Simulation summary

- Ag2FeSe4Sn (Pmn21): r²SCAN+rVV10 volume per atom 25.9 Å³ per atom